First-principles data

Calculations on Ca6NiRhCu2 in Pm with MS-PBEl (remark: doubtful: it includes the strain energy of another functional's geometry) yield an alloy formation enthalpy from the P21/m parent compounds Ca3RhCu and Ca3NiCu of 1.303 meV/atom.